DFT results

Compound	Method	Remark	Static relative permittivity
glassy Ge5Te44Se51	r²SCAN	a learned potential made the glass	18.3
glassy (Al2O3)0.68(La2O3)0.32	r²SCAN	a learned potential made the glass	14.600